When rock salt BaTe in Fm-3m is calculated with MACE-MPA-0 (machine-learned potential), the cell volume V (Z = 4) is 355.3 Å³. When RbLi2As in Fm-3m is calculated with r2SCANh, the unit cell volume is 345.7 Å³ and the number of atoms in the cell is 16. When Ba3MgVO6 in C2/c is calculated with PBE+U, the cell volume V is 685.5 Å³ and the number of formula units Z is 4. We ran DFT-LDA on PtNiSe2 in R3m and found that its volume of the unit cell (hexagonal axes, 12 atoms) is 206.8 Å³. We ran r2SCAN+U on CsLiUI6 in P-31c and found that its cell volume V (18 atoms) is 917.3 Å³ and its volume per atom is 50.96 Å³. We ran PBE+D3(BJ) on ordered AlSe0.5S0.5 in P6_3mc and found that its cell volume is 183.5 Å³ and its number of atoms in the cell is 8. When Nb4Cu3 in P6/mmm is calculated with DFT (r2SCAN), the cell volume is 106.3 Å³ and the number of formula units Z is 1. When Ga2Si in C2/m is calculated with DFT (PBEsol), the unit cell volume is 100.7 Å³ and the number of formula units Z is 2. When Fe3Co2Ni3 in Immm is calculated with DFT (r2SCAN), the volume of the conventional unit cell is 177.1 Å³ and the number of formula units Z is 2. When MgCu2Sn in Fm-3m is calculated with PET-OMAD-S (machine-learned potential), the volume of the unit cell is 250.0 Å³, the number of formula units Z is 4 and the volume per atom is 15.62 Å³. When AlGaS3 in R32 is calculated with MACE-MPA-0 (machine-learned potential), the cell volume (hexagonal axes) is 546.7 Å³, the number of atoms in the cell is 30 and the volume per atom is 18.22 Å³. We ran GFN1-xTB (tight binding) on In7P5As2 in R3m and found that its cell volume V (hexagonal axes) is 1133 Å³ and its number of atoms in the cell is 42. When TiRu6Al in Pmm2 is calculated with DFT (PBEsol), the unit cell volume (8 atoms) is 109.1 Å³. When Al5P4As in I-4m2 is calculated with DFT (r2SCAN), the conventional cell volume is 418.7 Å³ and the number of formula units Z is 2. When Hf6CoSe2 in P-62m is calculated with MACE-MPA-0 (machine-learned potential), the volume of the unit cell (9 atoms) is 170.2 Å³. We ran r2SCAN+rVV10 on BaCuO2 in Cmmm and found that its volume of the conventional unit cell (16 atoms) is 240.8 Å³. We ran PET-OMat-S+D3(BJ) (machine-learned potential) on ordered Mg0.25Hg0.75S0.625Se0.375 in P3m1 and found that its unit cell volume is 420.4 Å³ and its number of atoms in the cell is 16. When AuBiOS in Cmme is calculated with DFT (PBEsol), the unit cell volume is 287.2 Å³ and the number of formula units Z is 4. We ran DFT (PBEsol) on CdSnSbBi in R3m and found that its unit cell volume (hexagonal axes, Z = 3) is 427.6 Å³. When CdAlPSe in R3m is calculated with DFT (r2SCAN), the unit-cell volume (hexagonal axes) is 287.5 Å³ and the number of atoms in the cell is 12. We ran r2SCAN+rVV10 on CuGaSiSe4 in I-4 and found that its volume of the conventional unit cell is 319.1 Å³ and its number of atoms in the cell is 14. We ran DFT (r2SCAN) on Ge2Nb7N6 in P-6m2 and found that its cell volume V is 179.6 Å³ and its number of formula units Z is 1. We ran r2SCAN+rVV10 on LuYO2(O2) in P2_1/m and found that its volume of the conventional unit cell is 149.5 Å³ and its number of formula units Z is 2. We ran PBEsol+D3 on Ca4N2HBr in R-3m and found that its unit cell volume (hexagonal axes) is 415.1 Å³, its number of formula units Z is 3 and its volume per atom is 17.29 Å³.